First-principles data

crystal; symmetry; theory; result
WCo3; I4/mmm; r2SCAN + spin-orbit coupling; "magnetocrystalline anisotropy constant -0.72 MJ/m³; magnetocrystalline energy -0.10 meV per magnetic atom"
SnCd3SSe3; I4mm; HSE06; calculated bandgap energy 0.00 eV
Ba3Ag2In9; Immm; r2SCAN; "CIELAB lightness 83; a* value 0.00; b* coordinate in CIELAB colour space 1; chroma in the CIE L*a*b* colour space 1"
Ta2Pd3S8; Pbam; r2SCAN; "mean Bader charge on palladium atoms 0.31 e; mean Bader charge on tantalum atoms 2.06 e; mean Bader charge on sulfur atoms -0.63 e"